- Ge10Se3 (Im-3): r2SCAN+rVV10 total magnetic moment per atom 0.00 μB per atom